Simulation summary

We ran r2SCAN + SOC on holes in silver yttrium double molybdate (C2/m) and found that its Seebeck coefficient at 600 K (doping 1e+18 per cm³) is 743 μV/K, its Seebeck coefficient at 600 K (doping 1e+19 per cm³) is 545 μV/K, its Seebeck coefficient at 600 K (doping 1e+20 per cm³) is 346 μV/K and its Seebeck coefficient at 600 K (doping 1e+21 per cm³) is 148 μV/K.
We ran r2SCAN on Hf2TiRh4As4 (Pm) and found that its states at the Fermi level per eV per atom of its element (Hf 5d) is 0.62, its states at the Fermi level per eV per atom of its element (Ti 3d) is 1.35, its states at the Fermi level per eV per atom of its element (Rh 4d) is 0.81, its states at the Fermi level per eV per atom of its element (As 4s) is 0.026 and its states at the Fermi level per eV per atom of its element (As 4p) is 0.35.
When Ag2GeSiS4 (Pmn21) is calculated with r2SCAN, the electron Frohlich coupling is 1.73, the electron polaron binding is 43 meV, the electron polaron mass is 0.97 m_e and the mean longitudinal polar phonon is 25 meV.
When C14H13N5OZn (P-1) is calculated with HSE06, the computed least direct gap is 3.40 eV and the computed band gap with spin-orbit coupling is 3.40 eV.
We ran r2SCAN on Zr2FeAu (P4/mmm) (remark: metallic, and in good metals electrons carry most of the heat) and found that its bulk over shear modulus is 4.79, its longitudinal sound speed is 4.09 km/s, its transverse sound speed is 1.65 km/s, its mean sound speed is 1.87 km/s, its Debye temperature is 211 K and its minimum lattice thermal conductivity is 0.59 W/(m K).
We ran r2SCAN on SnTaS2 (P-6m2) and found that its bulk modulus is 80 GPa.
When electrons in half-Heusler ErAuSn (F-43m) is calculated with HSE06, the highest power factor over relaxation time (300 K) is 15 ×10¹⁰ W/(m K² s), the highest power factor over relaxation time (600 K) is 37 ×10¹⁰ W/(m K² s) and the highest power factor over relaxation time (900 K) is 60 ×10¹⁰ W/(m K² s).
When CsLu7S11 (Cmce) is calculated with optB86b-vdW, the formation energy is -2.10 eV/atom.
When CsAu3S2 (P-3m1) is calculated with r2SCAN + SOC, the undoped Seebeck coefficient (900 K) is -266 μV/K.
When FeInUS3 (Cmcm) is calculated with r2SCAN, the site moments (Fe) is 3.03 μB and the site moments (U) is -2.06 μB.
When H_i in palladium(II) iodate (Pbca) is calculated with r2SCAN+rVV10 with HSE06 band edges, the transition level above valence band (+1/-1) is 1.91 eV and the transition level below conduction band (+1/-1) is 0.94 eV.
When electrons in Zn2Si2As3P (C2) is calculated with HSE06 + SOC, the Seebeck coefficient at 600 K (doping 1e+18 per cm³) is -575 μV/K, the Seebeck coefficient at 600 K (doping 1e+19 per cm³) is -379 μV/K, the Seebeck coefficient at 600 K (doping 1e+20 per cm³) is -194 μV/K and the Seebeck coefficient at 600 K (doping 1e+21 per cm³) is -74 μV/K.
We ran HSE06 + SOC on electrons in r-BN (R3m) and found that its Seebeck coefficient at 600 K (doping 1e+18 per cm³) is -646 μV/K, its Seebeck coefficient at 600 K (doping 1e+19 per cm³) is -448 μV/K, its Seebeck coefficient at 600 K (doping 1e+20 per cm³) is -255 μV/K and its Seebeck coefficient at 600 K (doping 1e+21 per cm³) is -97 μV/K.
We ran HSE06 on W_Nb in a-Nb2O5 (mean across sites) (remark: this method missed its lab check; a learned potential made the glass; only 1 of 6 sites gave a value) and found that its vertical level above valence band (charge -2 to -1) is 3.25 eV and its vertical level below conduction band (charge -2 to -1) is 1.19 eV.
When YAgCuIn (F-43m) is calculated with r2SCAN, the formation energy is -0.37 eV/atom.
When Pd5ZnSb (P4/mmm) is calculated with r2SCAN, the plasma frequency is 5.10 eV, the rms Fermi velocity is 7.48 ×10⁵ m/s, the resistivity times mean free path is 15.0 ×10⁻¹⁶ Ω m², the lowest plasma frequency is 4.66 eV, the highest plasma frequency is 5.89 eV and the resistivity times mean free path along best axis is 11.7 ×10⁻¹⁶ Ω m².
When C16H10S2 (P-1) is calculated with r2SCAN+rVV10, the mean Bader basin volume (C) is 12.2 Å³, the mean Bader basin volume (H) is 6.2 Å³ and the mean Bader basin volume (S) is 25.6 Å³.
We ran r2SCAN+rVV10 on Fm-3m NbN(100) on P-4m2 Ga2AsP(100) [zincblende (110)] and found that its shortest distance across is 2.56 Å and its interface dipole is -1.84 eV.
When Fr2NaScF6 (Fm-3m) is calculated with r2SCAN shifted to the HSE06 gap + SOC, the onset of direct absorption at 10 per μm is 8.57 eV, the direct absorption at 589 nm is 0.00 per μm and the efficiency of an ideal solar cell 0.5 μm thick by direct absorption is 0.0 %.
When TiAg3S4 (P-43m) (in the unit cell of TiAg3Se4) is calculated with SCAN, the density of states within about 0.2 eV of the Fermi level is 0.609 states/eV per atom.
We ran r2SCAN on Ni2TiS4 (Cm) and found that its computed band gap is 0.27 eV.
When Bi2O2(SO3) (P1) is calculated with r2SCAN, the electron Frohlich coupling is 3.47, the electron polaron binding is 165 meV, the hole Frohlich coupling is 3.13, the hole polaron binding is 151 meV, the hole polaron mass is 2.2 m_e and the mean longitudinal polar phonon is 46 meV.
We ran r2SCAN on AgInSnSe4 (I-4) and found that its refractive indices for light polarised (across c) is 2.797 and its refractive indices for light polarised (along c) is 2.817.
We ran r2SCAN on BaSrTa2O7 (Immm) (evaluated at temperature T = 300 K) and found that its lattice thermal conductivity is 4.3 W/(m K), its isotopically pure lattice thermal conductivity is 4.3 W/(m K), its lattice thermal conductivity in 100 nm grains is 3.4 W/(m K), its lattice thermal diffusivity is 1.9 mm²/s, its isochoric heat capacity is 2.29 MJ/(m³ K) and its heat capacity weighted anharmonic linewidth percent of frequency is 2.6.